{"formula": "MnAsSe4", "sg": "C2/m", "case": "at 600 kelvin", "xc": "r²SCAN+rVV10", "cubic force at classical thermal amplitudes (% of harmonic)": 27, "percent of heat-carrying phonon scattering due to four-phonon processes": 11, "wave-like tunneling share of κ_L in percent": 3}
{"formula": "Hf12TlPbGe4C6", "sg": "Amm2", "case": "no spin", "xc": "r2SCAN", "volumetric mass density [g cm⁻³]": 12.22, "cohesive energy [eV per atom]": 6.74, "D(E_F) [per eV per atom]": 0.33}
{"formula": "AgGaS2", "sg": "Pna21", "case": "Ga on Ag's site, in the growth that favours it most", "xc": "r²SCAN with HSE06 band edges", "remark": "further charges may be stable", "formation energy with the Fermi level at midgap [eV]": 0.97}
{"formula": "Pb2S3", "sg": "P21/c", "xc": "PET-OMat-S (machine-learned potential)", "volume per atom [Å³/atom]": 26.5}
{"formula": "NbMo4Pt2Al", "sg": "P-4m2", "xc": "PBEsol", "ΔH_f [eV per atom]": -0.24}
{"formula": "HfInH", "sg": "P-6m2", "xc": "r2SCAN", "ε_2^inter(3 eV)": 15, "ε_2^inter(5 eV)": 10}
{"formula": "Ta2Nb4C3As3", "sg": "C2/c", "xc": "r2SCAN", "PDOS(E_F) of tantalum 5d orbitals per eV per atom of Ta": 0.39, "PDOS(E_F) of niobium 4d orbitals per eV per atom of Nb": 0.53, "PDOS(E_F) of carbon 2p orbitals per eV per atom of C": 0.076, "PDOS(E_F) of arsenic 4s orbitals per eV per atom of As": 0.015, "PDOS(E_F) of arsenic 4p orbitals per eV per atom of As": 0.15}
{"formula": "a-Si18Sb19Te38.4Se24.6 (at.%)", "xc": "a learned potential", "specific mass [g cm⁻³]": 4.571, "atomic density [atoms/nm³]": 28.488, "MCN": 2.682}